With PET-MAD-S 1.6+D3(BJ) (machine-learned potential), we obtain for a two-dimensional crystal of S4 Sn1 Zr1 [#10] (2 layers) a cleaving energy of 0.3 J m⁻².
With PBE+D3(BJ), we obtain for a sheet of BiVC2 [P3m1] (1 layer) (remark: doubtful) a cleaving energy of 0.6 J m⁻².
With r²SCAN+rVV10, we obtain for a sheet of W4S3O5 [Cm] (1 layer) a cleaving energy of 0.3 J m⁻².
Calculations on a two-dimensional crystal of Mo1 Se1 Te1 [#12] (2 layers) with PBE+D3(BJ) yield a cleaving energy of 0.6 J m⁻².
Calculations on a two-dimensional crystal of Al1 Cl3 [#12] (3 layers) with LDA yield a cleaving energy of 0.2 J m⁻².
Calculations on a two-dimensional crystal of Sb2 Te3 [#62] (1 layer) with PET-OMat-S+D3(BJ) (machine-learned potential) yield a cleaving energy of 0.4 J m⁻².
Calculations on a two-dimensional crystal of 2H-SnS2 (2 layers) with r²SCAN+D3(BJ) yield a cleaving energy of 0.3 J m⁻².
With PBE+D3(BJ), we obtain for a two-dimensional crystal of Nb1 S3 Se1 W1 [#8] (1 layer) a cleaving energy of 0.6 J m⁻².